Q: What does PET-MAD-S 1.6 (machine-learned potential) give for SnPbGe5Se5Te2 in Imm2?
A: The cell volume V (Z = 2) is 743.9 Å³.

Task: estimate the r²SCAN result for Ti2NbZn in I4/mmm.
Answer: cell volume V 130.9 Å³, number of formula units Z 2 and volume per atom 16.36 Å³

Task: estimate the WC result for antifluorite dimagnesium stannide.
Answer: cell volume V (12 atoms) 306.2 Å³

Q: What does GFN1-xTB (tight binding) give for Al4SbAs3 in Pmm2?
A: The cell volume V is 180.2 Å³, the number of atoms in the cell is 8 and the volume per atom is 22.53 Å³.

Q: What does PET-OMat-S (machine-learned potential) give for Rb2KTlI4 in P2/m?
A: The cell volume V is 392.9 Å³ and the number of formula units Z is 1.

Q: What does MACE-MPA-0 (machine-learned potential) give for NaSrCoH6 in F-43m?
A: The cell volume V (Z = 4) is 385.9 Å³.

Q: What does r²SCAN give for Pt2CoNiGe2 in P-4m2?
A: The cell volume V is 81.14 Å³ and the number of formula units Z is 1.

Task: estimate the r²SCAN result for La8Pt3Au3 in R32.
Answer: cell volume V (hexagonal axes) 1223 Å³ and number of formula units Z 3

Q: What does PET-OMat-S (machine-learned potential) give for Ru5Ni3Ag2 in Cmmm?
A: The cell volume V (20 atoms) is 272.9 Å³.

Task: estimate the SevenNet-0 (machine-learned potential) result for MgZrCoIn in F-43m.
Answer: cell volume V (16 atoms) 283.9 Å³ and volume per atom 17.74 Å³

Task: estimate the SCAN+rVV10 result for FrRbK2OI2 in I4mm.
Answer: cell volume V 537.5 Å³ and number of formula units Z 2

Q: What does GGA-PBEsol give for Be (beryllium) in P63/mmc?
A: The cell volume V (2 atoms) is 15.66 Å³.

Task: estimate the MACE-MPA-0 (machine-learned potential) result for SrPd2GaAl in I-4m2.
Answer: cell volume V (10 atoms) 206.7 Å³ and volume per atom 20.67 Å³

Task: estimate the rigid-ion Morse (force field) result for TiSn3O8 in Cmmm.
Answer: cell volume V (Z = 2) 277.9 Å³ and volume per atom 11.58 Å³

Task: estimate the GGA-PBEsol result for TiBi2FeO6 in C2/m.
Answer: cell volume V 234.3 Å³, number of atoms in the cell 20 and volume per atom 11.72 Å³

Q: What does r2SCAN+rVV10 give for Ag8Hg4Sn3MoSe16 in Cm?
A: The cell volume V (64 atoms) is 1748 Å³.

Q: What does r²SCAN give for KFeO2 (potassium monoferrite) in I-42d?
A: The cell volume V (Z = 4) is 249.4 Å³.

Q: What does GGA-PBE give for La2C3 in I-43d?
A: The cell volume V (Z = 8) is 686.8 Å³.

Q: What does GGA-PBEsol give for LaCu4Pd in F-43m?
A: The cell volume V (24 atoms) is 359.1 Å³.

Q: What does r2SCAN+rVV10 give for Ga2SiSe5 in C2221?
A: The cell volume V is 787.2 Å³, the number of formula units Z is 4 and the volume per atom is 24.60 Å³.

Q: What does r²SCAN give for Mo2Ru3Co in Cm?
A: The cell volume V is 165.8 Å³, the number of formula units Z is 2 and the volume per atom is 13.81 Å³.

Task: estimate the r²SCAN result for Mg7Pd2Ga2 in C2/m.
Answer: cell volume V 404.8 Å³ and number of formula units Z 2

Q: What does r2SCAN+U give for Cu3PdO4 in Fmmm?
A: The cell volume V is 359.4 Å³ and the number of atoms in the cell is 32.

Q: What does PET-MAD-S 1.6 (machine-learned potential) give for Na5AuBrCl3 in Cm?
A: The cell volume V (20 atoms) is 472.7 Å³.